Simulation summary

Calculations on TaMn6Pd(120) surface (space group Amm2) with DFT-r2SCAN yield a surface energy of 1.87 J/m2. Calculations on the (011) surface of Sn3Te2S (space group Immm) (ending in half a plane of Sn over Te, Sn and S) with r²SCAN+rVV10 yield a surface energy of 0.27 J/m2. Calculations on Al2Zr3O6(BO3)2(0001) surface (space group R-3) with DFT-r2SCAN (remark: may be polar) yield a surface energy of 2.52 J/m2. With r²SCAN+U, we obtain for LiNi3AlO5(151) surface (space group C2/m) a surface energy of 1.06 J/m2. With DFT-r2SCAN, we obtain for NaTi7N8(100) surface (space group Fm-3m) a surface energy of 1.21 J/m2. With DFT-r2SCAN, we obtain for inverse perovskite Ti3InN(310) surface a surface energy of 1.95 J/m2. With r²SCAN+rVV10, we obtain for CuUF6(01-12) surface (space group R-3) (remark: may be polar) a surface energy of 0.63 J/m2. With PET-OMat-S (machine-learned potential), we obtain for Hf2InN(11-20) surface (space group R3m) (8.0 Å thick) a surface energy of 1.66 J/m2.